Simulation summary

compound  space group  case  theory  lattice thermal conductivity [W m-1 K-1]  isotope-pure lattice thermal conductivity (LTC) [W m-1 K-1]  phonon thermal conductivity κ_ph in grains of size 100 nm [W m-1 K-1]  thermal diffusivity due to phonons [mm²/s]  constant-volume heat capacity [MJ/(m³ K)]  heat-capacity-weighted mean anharmonic linewidth relative to frequency (%)
LiAlP2S6  C2/c  at 600 K  r2SCAN+rVV10  2.1  2.1  1.8  1.1  1.92  7.0